| compound | space group | functional | result |
|---|---|---|---|
| tetragonal AlCo$_{2}$Rh | P4/mmm, no. 123 | HISS | conventional cell volume (Z = 1) 51.00 Å³; volume per atom 12.75 Å³ |
| rhombohedral CGeSiSn | R3m, no. 160 | PW91 | unit cell volume (hexagonal axes) 228.3 Å³; number of atoms in the cell 12 |
| monoclinic Ge$_{2}$Mo$_{3}$Si$_{4}$ | C2, no. 5 | MACE-MPA-0 (machine-learned potential) | conventional cell volume (18 atoms) 253.3 Å³ |
| Cu2VCl6 | R3 | rev-vdW-DF2 | unit cell volume (hexagonal axes) 569.9 Å³; number of formula units Z 3; volume per atom 21.11 Å³ |
| rhombohedral GaIn$_{3}$S$_{2}$Se$_{2}$ | R3m, no. 160 | HSE06+D3(BJ) | volume of the unit cell (hexagonal axes) 612.5 Å³; number of formula units Z 3; volume per atom 25.52 Å³ |
| orthorhombic MnPtZn$_{2}$ | Pmmn, no. 59 | r2SCAN | unit-cell volume 113.5 Å³; number of formula units Z 2 |
| Zr2Cu2SiGeAs2 | P-4m2 | r2SCAN | unit cell volume 131.4 Å³; number of formula units Z 1 |
| TaMoCoPt | P-1 | r2SCAN | unit-cell volume 57.97 Å³; number of atoms in the cell 4 |
| cubic F$_{6}$KMn$_{2}$ | Fm$\bar{3}$m, no. 225 | r2SCAN+U | volume of the conventional unit cell (Z = 4) 518.4 Å³ |
| orthorhombic AgAl$_{7}$ | Pmmm, no. 47 | r2SCAN+SOC | conventional cell volume 129.4 Å³; number of atoms in the cell 8 |
| CsHS | R3m | PET-OMAD-S (machine-learned potential) | volume of the unit cell (hexagonal axes) 267.2 Å³; number of formula units Z 3 |
| orthorhombic HfSe$_{4}$Ti | Pmn2$_{1}$, no. 31 | r2SCAN | unit-cell volume 305.3 Å³; number of formula units Z 2; volume per atom 25.44 Å³ |
| orthorhombic AgCa$_{2}$Cu$_{3}$Ni$_{6}$ | Imm2, no. 44 | r2SCAN | unit cell volume (24 atoms) 344.4 Å³; volume per atom 14.35 Å³ |
| rhombohedral BaPtSrZn | R3m, no. 160 | r2SCAN | cell volume (hexagonal axes, 12 atoms) 424.5 Å³ |
| trigonal BaP$_{2}$Pd$_{2}$Y | P$\bar{3}$m1, no. 164 | vdW-DF3-opt2 | cell volume V (6 atoms) 127.5 Å³ |
| trigonal C$_{3}$Nb$_{2}$Tl$_{2}$Zr$_{2}$ | P$\bar{3}$m1, no. 164 | r2SCAN+rVV10 | unit cell volume 143.1 Å³; number of atoms in the cell 9; volume per atom 15.90 Å³ |
| Cu2GeSTeSe | P21 | PBEsol | cell volume V 258.7 Å³; number of atoms in the cell 12 |
| orthorhombic tridymite (SiO2) | C2221 | PBEsol+D3 | conventional cell volume 320.3 Å³; number of formula units Z 8; volume per atom 13.35 Å³ |
| monoclinic AgCuGa$_{2}$STe$_{3}$ | Cm, no. 8 | r2SCAN | volume of the unit cell (Z = 2) 423.1 Å³; volume per atom 26.44 Å³ |
| hexagonal CoMn | P$\bar{6}$m2, no. 187 | MACE-MPA-0 (machine-learned potential) | cell volume V (Z = 1) 20.96 Å³ |
| EuMg2OsH8 | P-3m1 | r2SCAN | unit cell volume (12 atoms) 121.1 Å³; volume per atom 10.09 Å³ |
| monoclinic O$_{4}$ScY | C2/m, no. 12 | HSE06 | volume of the conventional unit cell (24 atoms) 280.3 Å³; volume per atom 11.68 Å³ |
| Co3Ru4Al | Im-3m | r2SCAN | unit cell volume 207.7 Å³; number of formula units Z 2; volume per atom 12.98 Å³ |
| Ta2V4Ga3C3 | C2/c | r2SCAN | unit cell volume (48 atoms) 600.5 Å³; volume per atom 12.51 Å³ |